PBE+D3(BJ) gives an ultrathin sheet of VPBr (space group P3m1) (thickness 1 layer) an energy of cleavage of 0.55 J m-2.
r²SCAN+rVV10 gives an ultrathin sheet of WMoSe$_{4}$ (space group C2/m) (2L) an energy of cleavage of 0.37 J m-2.
PBE+D3(BJ) gives an ultrathin sheet of InGaSe$_{2}$ (space group P6$_{3}$mc) (2L) an energy of cleavage of 0.30 J m-2.
PET-OMAD-S+D3(BJ) (machine-learned potential) predicts that a sheet of BiSbSe2Te (space group C2/m) (1 layer) has an energy of cleavage of 0.69 J m-2.
DFT-LDA gives an ultrathin sheet of MoAsBr (space group R3m) (thickness 1 layer) an energy of cleavage of 0.54 J m-2.
PBE+D3(BJ) predicts that an ultrathin sheet of CuSe (space group P4/nmm) (thickness 1 layer) has an energy of cleavage of 0.78 J m-2.
PBE+D3(BJ) predicts that an ultrathin sheet of TaMoS$_{2}$Se$_{2}$ (space group Pm) (thickness 1 layer) has an energy of cleavage of 0.61 J m-2.
optB88-vdW predicts that an ultrathin sheet of 2H-SnS$_{2}$ (space group P-3m1) (2L) has an energy of cleavage of 0.39 J m-2.
PBE+D3(BJ) gives an ultrathin sheet of Re$_{3}$S$_{4}$Cl (space group P-1) (thickness 1 layer) an energy of cleavage of 0.39 J m-2.
SevenNet-l3i5+D3(BJ) (machine-learned potential) predicts that an ultrathin sheet of HfZrS$_{4}$ (space group P2/m) (thickness 1 layer) has an energy of cleavage of 0.38 J m-2.
PBE+D3(BJ) gives a sheet of Sr2CuO2I2 (space group I4/mmm) (2 layers) an energy of cleavage of 0.33 J m-2.
PBE+D3(BJ) predicts that an ultrathin sheet of CdCl$_{2}$ (space group R-3m) (2L) has an energy of cleavage of 0.20 J m-2.
PBE+D3(BJ) predicts that an ultrathin sheet of SrBi$_{2}$O$_{4}$ (space group C2/m) (thickness 1 layer) has an energy of cleavage of 0.45 J m-2.
PBE+D3(BJ) gives an ultrathin sheet of ZnAl$_{2}$S$_{4}$ (space group R3m) (thickness 1 layer) an energy of cleavage of 0.77 J m-2.
PBE+D3(BJ) predicts that an ultrathin sheet of Hf$_{4}$TiS$_{10}$ (space group C2/m) (thickness 1 layer) has an energy of cleavage of 0.42 J m-2.
rev-vdW-DF2 predicts that an ultrathin sheet of Hf$_{3}$ZrSe$_{8}$ (space group P2/m) (thickness 1 layer) has an energy of cleavage of 0.34 J m-2.
PBE+D3(BJ) predicts that an ultrathin sheet of WSSe (space group P-3m1) (thickness 1 layer) has an energy of cleavage of 0.57 J m-2.
PBE+D3(BJ) predicts that a sheet of NbMoSe4 (space group Pmma) (3 layers) has an energy of cleavage of 0.65 J m-2.
rev-vdW-DF2 predicts that a sheet of GeBiSbTe4 (space group Cm) (1 layer) has an energy of cleavage of 0.36 J m-2.
PBE+D3(BJ) predicts that an ultrathin sheet of β-InSe (space group P6$_{3}$/mmc) (2L) has an energy of cleavage of 0.30 J m-2.
DFT-LDA predicts that a sheet of GaSBr (space group Pmmn) (2 layers) has an energy of cleavage of 0.27 J m-2.
DFT-LDA gives an ultrathin sheet of BiSbSeTe$_{2}$ (space group R3m) (2L) an energy of cleavage of 0.37 J m-2.
PET-OMat-S+D3(BJ) (machine-learned potential) gives a sheet of MnC2O6 (space group P21/c) (2 layers) an energy of cleavage of 0.10 J m-2.
PBE+D3(BJ) predicts that an ultrathin sheet of ZrTe$_{2}$ (space group P-3m1) (4L) has an energy of cleavage of 0.62 J m-2.